AsS5F [P1, no. 1] | rVV10 | unit-cell volume 162.5 Å³ | number of formula units Z 1